First-principles data

When wurtzite AlAs in P63mc is calculated with r2SCAN+rVV10, the computed band gap is 2.1 eV. When AlAs (cubic, F-43m) is measured, the band gap is 2.16 eV (indirect).
We ran r2SCAN+rVV10 on CrSeS in P-3m1 and found that its hole mass (in the ab plane) is 4.2 m_e and its hole mass (along c) is 0.71 m_e.
When europium substituting for strontium in SrMg3SiN4 in I41/a, #88 is calculated with HSE06 hybrid DFT, the transition level above valence band (+1/0) is 1.13 eV, the transition level below conduction band (+1/0) is 2.64 eV, the transition level above valence band (0/-1) is 3.74 eV and the transition level below conduction band (0/-1) is 0.02 eV.
We ran r2SCAN meta-GGA on orthorhombic distrontium silicide and found that its energy above hull is 0.0 meV/atom, its cohesive energy is 3.22 eV/atom and its density is 3.37 g/cm³.
When K4Ba4Ti3SnRu4O24 in P-43m is calculated with r2SCAN meta-GGA, the net magnetic moment is 0.0 μB per atom.
We ran r2SCAN+rVV10 on SrGa2Se2S2 in Cccm and found that its volume is 25 Å³ per atom.
We ran r2SCAN+rVV10 on NaTl2InCl6 in I4/m and found that its formation energy is -1.5 eV per atom.
We ran r2SCAN meta-GGA on the Zr-Ir-Sn compound Zr2Ir2Sn in P4/mbm, #127 and found that its electrons per atom (filled shells, Sn 5p) is 2.8 and its band centre from the Fermi level (filled shells, Sn 5p) is -3.37 eV.
We ran r2SCAN meta-GGA on Rh3PtGe4 in Pm and found that its formation energy is -0.6 eV per atom.
We ran r2SCAN meta-GGA on the Li-Zn-Ga compound Li3ZnGa in P21/m, #11 and found that its permittivity at 633 nm (ε1) is -1.6 and its permittivity at 633 nm (ε2) is 8.8.
When lithium strontium uranium telluride (Li2SrUTe4) in P2/m, #10 is calculated with r2SCAN+rVV10, the energy above hull is 69 meV/atom, the cohesive energy is 3.92 eV/atom, the density is 5.78 g/cm³ and the formation energy with spin-orbit coupling is -1.270 eV/atom.
When Li3BP2O8 in P-1 (at 300 K) is calculated with r2SCAN meta-GGA, the cubic forces at classical thermal displacements percent of harmonic is 13, the four phonon percent of heat carrying phonons scattering is 14 and the tunnelling percent of conductivity is 20.
We ran r2SCAN meta-GGA on the Sr-Au compound SrAu in Cmcm, #63 and found that its states at Fermi level with spin-orbit coupling is 0.66 per eV per atom.
We ran r2SCAN+rVV10 on C20H20Br4I2N4 in P-1, #2 and found that its shear modulus is 5.1 GPa, its Young's modulus is 13.6 GPa, its Poisson ratio is 0.33, its density is 2.50 g/cm³, its hydrostatic bulk modulus is 12.5 GPa and its universal anisotropy index is 8.2.
We ran HSE06 + spin-orbit coupling on hole carriers in h-BN-type magnesium monoxide and found that its Seebeck coefficient at 300 K (doping 1e+18 per cm³) is 514 μV/K, its Seebeck coefficient at 300 K (doping 1e+19 per cm³) is 318 μV/K, its Seebeck coefficient at 300 K (doping 1e+20 per cm³) is 141 μV/K and its Seebeck coefficient at 300 K (doping 1e+21 per cm³) is 44 μV/K.
We ran r2SCAN meta-GGA on the La-Sc-Mg compound LaSc2Mg in P4mm, #99 and found that its elastic constant (C11) is 74.0 GPa, its elastic constant (C12) is 14.1 GPa, its elastic constant (C13) is 38.6 GPa, its elastic constant (C33) is 57.1 GPa, its elastic constant (C44) is 38.2 GPa and its elastic constant (C66) is 27.8 GPa.
When palladium rhodium antimonide (Pd2RhSb) in P4/mmm, #123 is calculated with r2SCAN meta-GGA, the field gradient Vzz (Pd) is -8.44 ×10²¹ V/m², the field gradient's asymmetry (Pd) is 0.20, the quadrupole coupling size (Pd) is 135 MHz, the highest NQR line (Pd) is 40.1 MHz, the field gradient Vzz (Rh) is -8.69 ×10²¹ V/m² and the field gradient's asymmetry (Rh) is 0.00.
We ran r2SCAN meta-GGA on the La-Ga-Al compound LaGaAl in C2/m, #12 and found that its mean Bader basin volume (La) is 24.3 Å³, its mean Bader basin volume (Ga) is 28.1 Å³ and its mean Bader basin volume (Al) is 17.7 Å³.
We ran r2SCAN+rVV10 on La5Sb2Te2 in Cmce, #64 and found that its formation energy is -1.5 eV per atom.
We ran r2SCAN + spin-orbit coupling on In2Te5 in C2/m (remark: The undoped crystal's own electrons and holes change the coefficient by 10 μV/K or more up to 10¹⁹ per cm³ at 900 K, and the second set's often at heavier doping and lower temperature too. Those values hang on the gap, and on giving electrons and holes the same relaxation time. r2SCAN usually makes a gap too narrow) and found that its undoped conductivity over relaxation time (best conducting, 600 K) is 0.0029 ×10¹⁸ per Ω m s, its undoped conductivity over relaxation time (best conducting, 900 K) is 0.079 ×10¹⁸ per Ω m s, its undoped conductivity over relaxation time (second, 600 K) is 0.0028 ×10¹⁸ per Ω m s, its undoped conductivity over relaxation time (second, 900 K) is 0.073 ×10¹⁸ per Ω m s, its undoped conductivity over relaxation time (third, 600 K) is 0.0014 ×10¹⁸ per Ω m s and its undoped conductivity over relaxation time (third, 900 K) is 0.040 ×10¹⁸ per Ω m s.
When the Ca-Mg-Cu compound Ca2Mg2Cu in Ibam, #72 is calculated with r2SCAN meta-GGA, the field gradient Vzz (Ca) is -1.43 ×10²¹ V/m², the field gradient's asymmetry (Ca) is 0.21, the quadrupole coupling size (Ca) is 1.41 MHz, the highest NQR line (Ca) is 0.300 MHz, the field gradient Vzz (Mg) is -0.58 ×10²¹ V/m² and the field gradient's asymmetry (Mg) is 0.20.
We ran r2SCAN+rVV10 on AgSnTe3 in C2/m and found that its plasma frequency is 1.29 eV, its rms Fermi velocity is 3.70 ×10⁵ m/s, its resistivity times mean free path is 115 ×10⁻¹⁶ Ω m², its lowest plasma frequency is 0.72 eV, its highest plasma frequency is 1.89 eV and its resistivity times mean free path along best axis is 58.4 ×10⁻¹⁶ Ω m².
When Bi on Te's site in Cd3ZnTe4 in I-42m is calculated with r2SCAN+rVV10, against HSE06's band edges, the defect's acceptor level, above the valence-band top is 0.77 eV and the defect's deepest level, from the nearer band edge is 0.77 eV.
When RbSmS4 in P4/nbm is calculated with r2SCAN+rVV10, the distance to the next valence band is 0.74 eV.
We ran r2SCAN meta-GGA on CsNbO2F2 in Pc and found that its hydrostatic piezoelectric coefficient is 18.9 pC/N, its largest piezoelectric shear coefficient is 239.0 pC/N and its largest coupling of a shear thickness vibration is 80.0 %.
We ran r2SCAN+rVV10 on radium thorium antimonide (RaThSb2) in R-3m, #166 and found that its electron density of states mass is 0.76 m_e, its effective density of conduction states at 300 K is 1.7e+19 per cm³, its distance to the next conduction band is 1.58 eV, its hole mass is 0.46 m_e, its hole density of states mass is 0.79 m_e and its effective density of valence states at 300 K is 1.8e+19 per cm³.
We ran r2SCAN meta-GGA on LaYO2Te in I4mm and found that its largest longitudinal e is 0.82 C/m², its largest longitudinal d is 24.6 pC/N, its largest shear d is 62.9 pC/N, its size of hydrostatic d is 2.0 pC/N, its largest longitudinal g is 108 mV m/N and its largest thickness coupling k2 is 2.9 %.
When Mn3SiO4F2 in Pnma, #62 (at 600 K) is calculated with r2SCAN+U, the median free path (heat carriers) is 10 nm, the median speed (heat carriers) is 2.9 km/s and the median lifetime (heat carriers) is 2.8 ps.
When LaY2Mg3Rh2Pt in Amm2, #38 is calculated with r2SCAN meta-GGA, the resistivity times mean free path along worst axis is 31.8 ×10⁻¹⁶ Ω m².
When francium rubidium hydride (FrRbH2) in P4/mmm, #123 is calculated with r2SCAN+rVV10, the energy above hull is 25 meV/atom, the density is 4.27 g/cm³ and the formation energy with spin-orbit coupling is -0.232 eV/atom.
We ran SOGGA on the Mg-Hf-Ni compound MgHfNi2 in Fm-3m, #225 and found that its lowest optical phonon at the zone centre (negative if imaginary) is 141.8 cm⁻¹.
We ran r2SCAN meta-GGA on silver palladium telluride (AgPdTe2) in Pmma, #51 and found that its elastic constant (C11) is 110 GPa, its elastic constant (C12) is 62.2 GPa, its elastic constant (C13) is 57.8 GPa, its elastic constant (C22) is 111 GPa, its elastic constant (C23) is 72.2 GPa and its elastic constant (C33) is 107 GPa.